Computed values

DFT-PBEsol run on BaO6SrZr2 (space group No. 44), +2% uniaxial strain along [100] finished: strain energy = 3.700 meV/atom, uniaxial stress σ (positive in tension) = 4.372 GPa
r²SCAN with HSE06 band edges run on BaTi5O11 (space group P21/c), O vacancy, site 4e at 0.48 0.24 0.24, in the growth that favours it most (remark: further charges may be stable) finished: defect formation energy at mid-gap = -1.18 eV
DFT-r2SCAN run on ordered Zn2Ga0.5Al2.5 (space group No. 12) finished: perceptual lightness L* = 97, CIE a* = 0.00, color parameter b* = 0.00, CIELAB chroma C* = 0.00
HSE06 + SOC run on In0.125Ga0.875As0.125Sb0.875/AlAsSb (Sb content 81.25%) heterojunction, pseudomorphic on AlAs0.1875Sb0.8125(001) finished: conduction band lineup (AlAs0.1875Sb0.8125 measured from In0.125Ga0.875As0.125Sb0.875) = 0.511 eV, valence band lineup (In0.125Ga0.875As0.125Sb0.875 measured from AlAs0.1875Sb0.8125) = 0.551 eV, theoretical band gap of In0.125Ga0.875As0.125Sb0.875 = 0.430 eV, theoretical band gap of AlAs0.1875Sb0.8125 = 1.49 eV
r²SCAN+SOC run on Mo2Ru3Si3Ge2 (space group P2/m), neutral Mo vacancy, 30-atom cell finished: DOS near E_F (about ±0.4 eV) = 0.441 states/eV per atom
DFT-r2SCAN run on Mn4NdSi2 (space group No. 136), (310)-oriented surface finished: workfunction = 4.08 eV
DFT-r2SCAN run on BaCa2Zn (space group No. 99) finished: magnetic moment on the zinc atom = 0.06 Bohr magnetons
r²SCAN+rVV10 run on La3BiS6 (space group R-3), at 300 K finished: 50% quantile of the κ_L-weighted phonon frequency distribution for a 100 nm grain size = 39 1/cm, 90% quantile of the κ_L-weighted phonon frequency distribution for a 100 nm grain size = 108 1/cm
DFT-r2SCAN run on Cu5Nd5O13 (space group No. 10) finished: bulk modulus K = 164 GPa
r²SCAN+rVV10 run on CuAlTe2(110) covered by CdSnP2(110) (remark: not checked against measurements) finished: valence band lineup (CdSnP2 measured from CuAlTe2) = -0.51 eV, conduction band lineup (CdSnP2 measured from CuAlTe2) = -1.24 eV
DFT-PBEsol run on Bi2Rb2Sc2Te (space group No. 139), on the lattice of Rb2Sc2Bi2Se finished: DOS near E_F (about ±0.2 eV) = 0.239 states/eV per atom
r²SCAN + SOC run on Co4CuNb (space group No. 216) finished: spin magnetization = 0.89 T
r²SCAN+rVV10 run on AgBaI4Tl (space group No. 11) finished: electric field gradient V_zz at Tl = 7.27 ×10²¹ V/m², η_Q(Tl) = 0.68, electric field gradient V_zz at Ag = -2.26 ×10²¹ V/m², η_Q(Ag) = 0.43, electric field gradient V_zz at Ba = 6.68 ×10²¹ V/m², η_Q(Ba) = 0.74
r²SCAN+U run on TmCrO3 (space group Pnma), at 300 K finished: ω at 50% κ_ph accumulation = 63 1/cm, ω at 90% κ_ph accumulation = 255 1/cm
vdW-DF2 run on InGaPSb (space group Pmm2) finished: lowest optical phonon frequency at Γ (imaginary shown as negative) = 24.51 1/cm
r²SCAN+U run on CrMn3O16P4 (space group No. 6) finished: effective mass of electrons = 2.50 m₀
DFT-r2SCAN run on VCr2AlB4 (space group Pmmm) finished: lattice parameter a = 2.935 angstrom, cell parameter along the b axis = 2.943 angstrom, c = 8.064 angstrom, ρ_calc = 5.367 g/cm³, nearest-neighbor distance averaged over all atoms = 1.961 angstrom
DFT-r2SCAN run on BaSn(AsO4)2 (space group C2/m) finished: ρ_calc = 4.86 g/cm³, decomposition energy (negative if stable) = -16 meV/atom, energy of cohesion = 4.73 eV atom⁻¹
DFT-r2SCAN run on I4K2O20U3 (space group No. 2), (010)-oriented surface, O termination above O and K, from the bulk band edges finished: conduction band minimum below the vacuum level = 5.13 eV
MS0 run on Hf (space group Im-3m) finished: DOS near E_F (about ±0.4 eV) = 1.758 states/eV per atom
DFT-PBEsol run on Si2Ta2V (space group No. 127) finished: average volume per atom = 14.6 Å3/atom
DFT-r2SCAN run on Al2COTi4 (space group No. 164) finished: free-carrier plasma energy without interband screening = 2.81 eV, lowest bare plasma energy over all polarisations = 1.42 eV, lowest plasmon frequency = 16.11 eV, fraction of incident sunlight absorbed by an opaque specimen = 46 %, T_lum (film thickness 10 nm) = 25 %, hyperbolic window width = 0.00 eV
r²SCAN+U run on Ac3Al2O9Ti (space group No. 12) finished: magnitude of the spin contribution to the titanium magnetic moment in the presence of SOC = 0.68 Bohr magnetons
r²SCAN+rVV10 with HSE06 band edges run on Mg3SeTe2 (space group No. 9), nitrogen incorporated on the tellurium sublattice (NTe), site 4a at 0.39 0.25 0.64, in the growth that favours it most (remark: further charges may be stable) finished: defect formation energy at mid-gap = 1.52 eV